When galena (lead sulfide) is calculated with GGA-PBEsol, the conventional cell volume (8 atoms) is 205.6 Å³.
When Ga6InN2As5 (Cm) is calculated with GGA-PBEsol, the conventional cell volume is 545.5 Å³ and the number of atoms in the cell is 28.